Simulation summary

Y2SrBaO5 in P-1, P-1 site ordering, fraction of unlike pairs = 100%; r2SCAN meta-GGA; formation energy from the elements -3.44 eV per atom
Sr3BaCs4As4O12 in P3; r2SCAN meta-GGA; formation energy from the elements -2.20 eV per atom
CdRhIrTi in F-43m; PET-OMat-S (machine-learned potential); formation energy from the elements -0.45 eV per atom
SrMnP2O8 in P-3; r²SCAN+U; formation energy from the elements -2.60 eV per atom
Ga5Mg4Sc in P4/mmm; r2SCAN meta-GGA; formation energy from the elements -0.21 eV per atom
GaAuZr2 in P4/mmm; r2SCAN meta-GGA; formation energy from the elements -0.54 eV per atom
NH4NiPO4·H2O in Pmn21; r²SCAN+U+rVV10; formation energy from the elements -1.33 eV per atom
TaWS2Te2 in P3m1; r²SCAN+rVV10; formation energy from the elements -0.61 eV per atom
Y7C3OI6 in Pmma; r²SCAN+rVV10; formation energy from the elements -1.49 eV per atom
Nb3ZrO6 in R-3; DFT-LDA (remark: doubtful: it includes the strain energy of another functional's geometry); formation energy from the elements -3.11 eV per atom
Np2C3 in I-43d; r2SCAN meta-GGA; formation energy from the elements -0.30 eV per atom
Au2Rh2Ba3 in C2/m; r2SCAN meta-GGA; formation energy from the elements -0.52 eV per atom
SbTe in R-3m; rev-vdW-DF2; formation energy from the elements -0.08 eV per atom
LaSbS2Br2 in P2_1/c; HSEsol; formation energy from the elements -1.49 eV per atom
VCrCoCaSe6 in P1; r2SCAN meta-GGA; formation energy from the elements -0.96 eV per atom
Mn2Na3SbS6 in C2/m; r2SCAN meta-GGA; formation energy from the elements -0.99 eV per atom
VAg2RbCl8 in P-1; r²SCAN+rVV10; formation energy from the elements -1.25 eV per atom
SnPb3Te4 in Pmn2_1; r²SCAN+rVV10; formation energy from the elements -0.28 eV per atom
Ca2RuRhGe2 in P-4m2; r2SCAN meta-GGA; formation energy from the elements -0.73 eV per atom
LaRbSTe in R3m; DFT (PBEsol); formation energy from the elements -1.66 eV per atom
SnP2O6F2 in P-3, sheet, 1 layer; SevenNet-l3i5+D3(BJ) (machine-learned potential); formation energy from the elements -2.20 eV per atom
Gd(SeO3)Br in Pnma; r2SCAN meta-GGA; formation energy from the elements -2.07 eV per atom
Sc12Co6Rh in Im-3; r2SCAN meta-GGA; formation energy from the elements -0.20 eV per atom
In3Fe in P4_2/mnm; HSE06 hybrid DFT (remark: doubtful: a missing or small moment may come from starting with too little spin, or none); formation energy from the elements 0.37 eV per atom